At the PET-OMAD-S (machine-learned potential) level, tetragonal ordered Ga$_{0.4}$Al$_{0.6}$N in I4/mmm, no. 139 shows a volume of the unit cell of 175.1 Å³ and a number of atoms in the cell of 20.
According to vdW-DF3-opt2, cubic Hf$_{2}$Pt$_{6}$C in Fm$\bar{3}$m, no. 225 has a volume of the unit cell (36 atoms) of 559.5 Å³.
At the r2SCAN+SOC level, MgGa2 in P63/mmc shows a volume of the unit cell (6 atoms) of 110.1 Å³.
At the GGA-PBEsol level, trigonal InB$_{5}$AsSb$_{5}$ in P3m1, no. 156 shows a volume of the unit cell (12 atoms) of 232.5 Å³.
According to r²SCAN, rhombohedral Zn$_{2}$Mn$_{3}$O$_{8}$ in R$\bar{3}$m, no. 166 has a volume of the unit cell (hexagonal axes) of 403.6 Å³ and a number of atoms in the cell of 39.
At the GGA-PBE level, Ti2AgCu3Al2 in Pm shows a volume of the unit cell of 118.9 Å³, a number of formula units Z of 1 and a volume per atom of 14.87 Å³.
At the r²SCAN level, Si2SO3 in C2 shows a volume of the unit cell of 199.3 Å³ and a number of atoms in the cell of 12.
At the mBEEF level, cubic HfTaNbIr in F$\bar{4}$3m, no. 216 shows a volume of the unit cell (Z = 4) of 266.7 Å³ and a volume per atom of 16.67 Å³.